compound & symmetry & method & result \\
\hline
BaPmAgTe3 & Cmcm & r2SCAN+rVV10 & unit cell volume 790.6 Å³; number of atoms in the cell 24 \\
InTe & Fm-3m & r2SCAN+D3(BJ) & unit cell volume (Z = 4) 234.8 Å³ \\
CaSiF6 & P4/nmm, #129 & r2SCAN meta-GGA & unit cell volume 212.5 Å³; number of formula units Z 2; volume per atom 13.28 Å³ \\
LiAlS2 & P6_3/mmc, #194 & r2SCAN+D4 & unit cell volume 154.1 Å³; number of atoms in the cell 8; volume per atom 19.27 Å³ \\
NaGaSe2 & P-3m1 & PET-OMat-S (machine-learned potential) & unit cell volume 89.79 Å³; number of formula units Z 1 \\
La2InGa & Fm-3m, #225 & PET-OMat-S (machine-learned potential) & unit cell volume 466.4 Å³; number of formula units Z 4; volume per atom 29.15 Å³ \\
Ca2RhCuGa & Imm2 & r2SCAN meta-GGA & unit cell volume 205.2 Å³; number of formula units Z 2 \\
Si4Ge3Sn & P3m1, #156 & MACE-MPA-0 (machine-learned potential) & unit cell volume 186.6 Å³; number of formula units Z 1 \\
TiVS3 & R-3, #148 & r2SCAN meta-GGA & unit cell volume (hexagonal axes, 30 atoms) 535.8 Å³ \\
ScInTa2O8 & P2, #3 & DFT (PBEsol) & unit cell volume (12 atoms) 142.3 Å³ \\
In4P3As & Amm2 & PET-OMat-S (machine-learned potential) & unit cell volume 435.6 Å³; number of atoms in the cell 16; volume per atom 27.23 Å³ \\
TaWN & P4/nmm, #129 & DFT-LDA & unit cell volume (Z = 2) 72.23 Å³; volume per atom 12.04 Å³ \\
SrTa19Ru10 & P4/mmm, #123 & r2SCAN meta-GGA & unit cell volume 507.0 Å³; number of formula units Z 1 \\
anti-NiAs-type NbN & - & DFT (PBEsol) & unit cell volume 41.75 Å³; number of formula units Z 2 \\
Li2Ni3Co2O8 & P-1, #2 & r2SCAN meta-GGA & unit cell volume 134.4 Å³; number of atoms in the cell 15; volume per atom 8.960 Å³ \\
zinc-blende TiC & F-43m & r2SCAN meta-GGA & unit cell volume 105.0 Å³; number of atoms in the cell 8 \\
Cs3KHf4Te8 & R3m, #160 & BEEF-vdW & unit cell volume (hexagonal axes) 1659 Å³; number of formula units Z 3 \\
TaMo & Cmmm & r2SCAN meta-GGA & unit cell volume (4 atoms) 66.74 Å³; volume per atom 16.69 Å³ \\
C5H4P2O3Te2 & P-1, #2 & rVV10 & unit cell volume 483.9 Å³; number of atoms in the cell 32 \\
NbW3CrN5 & P3m1, #156 & DFT (PBE) & unit cell volume (10 atoms) 101.1 Å³; volume per atom 10.11 Å³ \\
Rh6Zn5B & Immm, #71 & PET-OMat-S (machine-learned potential) & unit cell volume (24 atoms) 316.4 Å³; volume per atom 13.18 Å³ \\
In3Al2As5 & C2/m & DFT (PBEsol) & unit cell volume 416.5 Å³; number of formula units Z 2; volume per atom 20.83 Å³ \\
Ga6P2As3Sb & P3m1, #156 & DFT (PBEsol) & unit cell volume (12 atoms) 223.9 Å³ \\
ZrTiSb2O & C2/m, #12 & r2SCAN meta-GGA & unit cell volume (20 atoms) 432.2 Å³ \\
Au2In4Sn & I4mm, #107 & PET-OMat-S (machine-learned potential) & unit cell volume (14 atoms) 344.1 Å³; volume per atom 24.58 Å³ \\
SnZnSSe & P3m1, #156 & DFT (PBE) & unit cell volume (Z = 1) 114.6 Å³ \\
low-temperature GeS2 & Fdd2, #43 & MACE-MPA-0 (a learned potential that was trained on PBE), at its own relaxed structure and not DFT's & unit cell volume 2056 Å³; number of formula units Z 24 \\
Sn2Ge2Pb3 & R3m, #160 & r2SCAN meta-GGA & unit cell volume (hexagonal axes) 1439 Å³; number of formula units Z 6 \\
Y2PtSe & R-3m, #166 & r2SCAN meta-GGA & unit cell volume (hexagonal axes) 294.1 Å³; number of formula units Z 3; volume per atom 24.51 Å³ \\
RhBiSe & P2_13, #198 & r2SCAN meta-GGA & unit cell volume (12 atoms) 254.9 Å³ \\
MgVO3 & Cm, #8 & r2SCAN meta-GGA & unit cell volume (Z = 4) 211.6 Å³; volume per atom 10.58 Å³ \\
Pb6S3SeTe2 & C2/m, #12 & DFT-LDA & unit cell volume 667.0 Å³; number of formula units Z 2 \\